Computed values

Compound  Method  Remark  Result
stack of two PtTe monolayers  r²SCAN+rVV10  -  normal traction–separation stiffness 108 GPa/nm; interlayer shear stiffness 42.8 GPa/nm; vertical gap between the layers' outermost atomic centres 2.74 Å
stack of two Bi2TeSe2 monolayers  r²SCAN+rVV10  -  normal traction–separation stiffness 37.9 GPa/nm; interlayer shear stiffness 19.0 GPa/nm; vertical gap between the layers' outermost atomic centres 2.721 Å
stack of two Nb2Te6I monolayers  r²SCAN+rVV10  -  normal traction–separation stiffness 45.3 GPa/nm; interlayer shear stiffness 15.2 GPa/nm; vertical gap between the layers' outermost atomic centres 1.623 Å
stack of two CdAlCl4 monolayers  r²SCAN+rVV10  this method failed a lab check: normal stiffness  normal traction–separation stiffness 36.8 GPa/nm
stack of two MgCl2 monolayers  r²SCAN+rVV10  this method failed a lab check: normal stiffness  normal traction–separation stiffness 41.9 GPa/nm
stack of two TaTe4I monolayers  r²SCAN+rVV10  -  normal traction–separation stiffness 40.2 GPa/nm; interlayer shear stiffness 10.4 GPa/nm; vertical gap between the layers' outermost atomic centres 2.35 Å